Calculated properties

gadolinium gallium garnet (Ga$_{5}$Gd$_{3}$O$_{12}$), point defect $\mathrm{V_{Gd}}$[0], at the Gd-rich extreme by r2SCAN → formation energy 14.82 eV
Pt5AlSi (P4/mmm), neutral Pt vacancy (12-fold site), 28-atom cell, from the pure elements by LDA (remark: doubtful: it includes the strain energy of another functional's geometry) → formation energy 1.47 eV
ordered Ga$_{0.75}$Al$_{0.25}$P$_{0.75}$Sb$_{0.25}$ (Amm2), point defect $\mathrm{Sb_{Al}}$[0], relative to the pure elements, supercell of 32 atoms by r2SCAN → formation energy 3.21 eV
HfInZr$_{6}$ (P-6m2), point defect $\mathrm{Ne_{i}}$[0], relative to the pure elements, supercell of 24 atoms by PBEsol → formation energy 4.38 eV
O$_{10}$Sn$_{4}$Ti (P-1), point defect $\mathrm{V_{O}}$[0], 2i, frac. coords. 0.29 0.42 0.14, μ_O at the O-rich limit by r2SCAN → formation energy 4.37 eV
ClO$_{4}$Sb$_{3}$ (P2/c), point defect $\mathrm{V_{O}}$[0] (2-fold site), relative to the pure elements, supercell of 32 atoms by HSE06 → formation energy 3.30 eV
P$_{3}$PdSi$_{2}$ (Imm2), point defect $\mathrm{V_{P}}$[0] (next to 1 Pd and 3 Si), relative to the pure elements, supercell of 30 atoms by N12 (remark: doubtful: it includes the strain energy of another functional's geometry) → formation energy 3.36 eV
MgS2O7 (P-1), neutral Mg vacancy, site 1h at 0.5 0.5 0.5, Mg-rich by r2SCAN → formation energy 11.34 eV
PtS$_{2}$ (Fd-3m), point defect $\mathrm{V_{S}}$[0], 24-atom cell, S-rich growth conditions by PET-OMat-S (machine-learned potential) → formation energy 1.80 eV
La2Pt4AlGe3 (P-4m2), neutral Pt vacancy (site 3 of 3), 30-atom cell, from the pure elements by optB86b-vdW (remark: doubtful: it includes the strain energy of another functional's geometry) → formation energy 2.67 eV
Ga$_{4}$Ti$_{5}$ (P6$_{3}$/mcm), point defect $\mathrm{V_{Ga}}$[0], 2b lattice site, (x, y, z) = (0, 0, 0), Ga-rich chemical potential limit by r2SCAN → formation energy 1.08 eV
ordered Sr$_{1.25}$Ca$_{0.75}$Si (Pm), point defect $\mathrm{V_{Sr}}$[0] (site 1 of 5), relative to the pure elements, supercell of 24 atoms by r2SCAN+D3(BJ)-ATM → formation energy 3.19 eV
Ge$_{2}$SSnTe$_{2}$ (P3m1), point defect $\mathrm{V_{Sn}}$[0], relative to the pure elements, supercell of 24 atoms by LDA (remark: doubtful: it includes the strain energy of another functional's geometry) → formation energy 1.45 eV
Al$_{3}$As$_{2}$Ga$_{3}$Sb$_{4}$ (Pmm2), point defect $\mathrm{Ga_{Sb}}$[0] (site 1 of 3), relative to the pure elements, supercell of 24 atoms by r2SCAN+SOC (remark: doubtful: it includes the strain energy of another functional's geometry) → formation energy 1.71 eV
HfIr$_{9}$Sc$_{2}$ (P4/mmm), point defect $\mathrm{Hf_{Ir}}$[0] (site 2 of 4), relative to the pure elements, supercell of 24 atoms by GAM (remark: doubtful: it includes the strain energy of another functional's geometry) → formation energy -0.33 eV
Bi4As2S3 (P-3m1), neutral Bi vacancy, Bi-rich by r2SCAN+rVV10 → formation energy 2.27 eV